{"compound": "tetragonal Ga2NbTi2", "space_group": "P4/mbm", "method": "PET-OMat-S (machine-learned potential)", "cell volume (10 atoms) [Å³]": 166.6, "volume per atom [Å³]": 16.66}
{"compound": "hexagonal AlV2N", "space_group": "P63/mmc", "method": "r2SCAN+rVV10", "cell volume (8 atoms) [Å³]": 91.25, "volume per atom [Å³]": 11.41}
{"compound": "rhombohedral Bi4Ga4CdSe", "space_group": "R3m", "method": "PET-OMat-S+D3(BJ) (machine-learned potential)", "cell volume (hexagonal axes) [Å³]": 951.5, "number of formula units Z": 3}
{"compound": "AgTlGeH6", "space_group": "P312", "method": "SevenNet-l3i5 (machine-learned potential)", "cell volume [Å³]": 125.7, "number of formula units Z": 1}
{"compound": "Sr5AgZn4", "space_group": "P4/mmm", "method": "PET-OMAD-S (machine-learned potential)", "cell volume [Å³]": 279.7, "number of formula units Z": 1, "volume per atom [Å³]": 27.97}
{"compound": "monoclinic rubidium hexachloroantimonate(V)", "space_group": "C2/c", "method": "r2SCAN+rVV10", "cell volume (32 atoms) [Å³]": 875.8}
{"compound": "trigonal Rh2Hf2LuSb3", "space_group": "P3m1", "method": "r2SCAN meta-GGA", "cell volume (8 atoms) [Å³]": 180.6, "volume per atom [Å³]": 22.58}
{"compound": "tetragonal TiSnPb2O6", "space_group": "I4/m", "method": "MACE-MPA-0 (machine-learned potential)", "cell volume [Å³]": 264.6, "number of formula units Z": 2, "volume per atom [Å³]": 13.23}
{"compound": "Li9SbAs2", "space_group": "Immm", "method": "MACE-MPA-0 (machine-learned potential)", "cell volume [Å³]": 373.3, "number of formula units Z": 2, "volume per atom [Å³]": 15.55}
{"compound": "CsCl-type cesium bromide", "method": "r2SCAN+rVV10", "cell volume [Å³]": 77.34, "number of formula units Z": 1}
{"compound": "cubic TlAgCs2F6", "space_group": "Fm-3m", "method": "GGA-PBEsol", "cell volume (Z = 4) [Å³]": 757.5, "volume per atom [Å³]": 18.94}
{"compound": "orthorhombic WNbKO6", "space_group": "Pmn21", "method": "r2SCAN meta-GGA", "cell volume (18 atoms) [Å³]": 246.1, "volume per atom [Å³]": 13.67}